Formula; Space group; Theory; Remark; Result
AlRuLiSi; P4mm, No. 99; r2SCAN; -; "unit cell volume 51.60 Å³; number of formula units Z 1"
InEr3K4O8; R-3m, No. 166; r2SCAN; -; "unit cell volume (hexagonal axes) 734.4 Å³; number of formula units Z 3"
MgZrO3; R3c; r2SCAN; -; "unit cell volume (hexagonal axes) 343.8 Å³; number of formula units Z 6"
Sn3TaS5Te3; P3m1, No. 156; r2SCAN+D3(BJ); -; unit cell volume (12 atoms) 295.5 Å³
SrPrMn2As2N; I4mm; r2SCAN; -; "unit cell volume 292.5 Å³; number of formula units Z 2"
SnVS3Se; Pm, No. 6; LDA; doubtful: it relaxed to a cell whose proportions differ from the given one's by over 8%; "unit cell volume (Z = 1) 118.2 Å³; volume per atom 19.69 Å³"
Ga2PSb; P-4m2, No. 115; PET-OMAD-S (machine-learned potential); -; "unit cell volume 96.03 Å³; number of formula units Z 1"
TcCuO4; P2_1/c, No. 14; r2SCAN; -; "unit cell volume 126.6 Å³; number of formula units Z 2; volume per atom 10.55 Å³"
Ca2Sr2Sb2S; I4/mmm, No. 139; r2SCAN; -; "unit cell volume 463.7 Å³; number of formula units Z 2"
Li2Ga7; R3m; r2SCAN; -; "unit cell volume (hexagonal axes) 1018 Å³; number of atoms in the cell 54"
Rb3WS4; I-43m; r2SCAN+SOC; -; "unit cell volume 514.0 Å³; number of atoms in the cell 16; volume per atom 32.12 Å³"
Np3Tl4NaO12; I4/mmm, No. 139; r2SCAN+U; -; unit cell volume (Z = 2) 648.4 Å³